With r2SCAN+U, we obtain for the (011) surface of beta-VO(SO4) [Pnma] (ending in half a plane of O over S, half a plane of O and 2 O, from the bulk band edges) a surface electron affinity of 7.01 eV.